Simulation summary

Calculations on IrMoO₆ (space group P2₁/c, #14) with DFT (r2SCAN) yield a unit cell volume of 203.4 Å³ and a number of formula units Z of 2. Calculations on rock-salt InSe (space group Fm-3m, #225) with DFT (PBE) yield a unit cell volume (8 atoms) of 209.6 Å³ and a volume per atom of 26.20 Å³. With hybrid DFT (HSE06), we obtain for RhPt₂Sn₄ (space group C2/m, #12) a volume of the unit cell of 289.9 Å³ and a number of atoms in the cell of 14. Calculations on BVSi₂ (space group R3m, #160) with DFT (PBE) yield a unit cell volume (hexagonal axes) of 149.9 Å³ and a number of formula units Z of 3. Calculations on rutile SnO₂ with rigid-ion Morse (force field) yield a unit cell volume of 71.80 Å³ and a number of atoms in the cell of 6. With PET-OMat-S (machine-learned potential), we obtain for InGa₃AlP₅ (space group Cm, #8) a unit-cell volume of 437.6 Å³ and a number of formula units Z of 2. With DFT (PBEsol), we obtain for BaNiAs (space group Pnma, #62) a unit cell volume of 281.8 Å³ and a number of atoms in the cell of 12. Calculations on TaRu₅ (space group Cmmm, #65) with DFT (r2SCAN) yield a cell volume V of 171.1 Å³, a number of atoms in the cell of 12 and a volume per atom of 14.26 Å³. With OFR2, we obtain for Co₂O₃ (space group Ia-3, #206) a unit cell volume of 689.5 Å³ and a number of atoms in the cell of 80. Calculations on cubic UNi₂Sn with DFT (PBEsol) yield a unit cell volume (Z = 4) of 259.5 Å³ and a volume per atom of 16.22 Å³. With DFT (r2SCAN), we obtain for Ga5AlP6 (space group Pmm2) a volume of the unit cell of 243.7 Å³ and a number of formula units Z of 1. With DFT (PBEsol), we obtain for Zr₃Sc₃Ru₂Rh₄ (space group I4/mmm, #139) a cell volume V of 398.8 Å³, a number of formula units Z of 2 and a volume per atom of 16.62 Å³. Calculations on LuVO₃ perovskite with DFT (r2SCAN) yield a volume of the conventional unit cell (Z = 4) of 217.6 Å³ and a volume per atom of 10.88 Å³. With DFT (PBEsol), we obtain for CaAgSb (space group P63mc) a conventional cell volume (Z = 2) of 143.9 Å³. With rVV10, we obtain for W₃MoS₂Se₆ (space group P3m1, #156) a unit-cell volume of 247.6 Å³, a number of atoms in the cell of 12 and a volume per atom of 20.63 Å³. With PET-OMat-S (machine-learned potential), we obtain for Cu₃Co₄Ge₂ (space group P-3m1, #164) a unit cell volume of 104.7 Å³, a number of formula units Z of 1 and a volume per atom of 11.63 Å³. Calculations on LaRhSn₂ (space group Cmcm, #63) with r2SCAN+rVV10 yield a cell volume V (16 atoms) of 393.6 Å³. With DFT (PBEsol), we obtain for NiCo₂Sn₂ (space group P3m1, #156) a unit cell volume of 74.70 Å³ and a number of formula units Z of 1. With EAM (force field), we obtain for PtFe₂ (space group P-3m1, #164) (remark: doubtful: it relaxed to a cell whose proportions differ from the given one's by over 8%) a unit-cell volume (Z = 1) of 36.89 Å³ and a volume per atom of 12.30 Å³. Calculations on Si₇C (space group P-43m, #215) with MACE-MPA-0 (machine-learned potential) yield a volume of the conventional unit cell of 138.6 Å³ and a number of atoms in the cell of 8. With DFT (r2SCAN), we obtain for D1a WNi₄ a volume of the conventional unit cell of 113.6 Å³, a number of formula units Z of 2 and a volume per atom of 11.36 Å³. Calculations on ScBN2 (space group C2/m) with SevenNet-l3i5 (machine-learned potential) yield a volume of the unit cell of 153.2 Å³ and a number of atoms in the cell of 16. With MACE-MPA-0 (machine-learned potential), we obtain for In5As3Sb2 (space group Imm2) a unit cell volume of 643.9 Å³ and a number of formula units Z of 2. Calculations on NaLiTaNbO6 (space group R3) with DFT (PBE) yield a unit-cell volume (hexagonal axes) of 375.3 Å³ and a number of atoms in the cell of 30.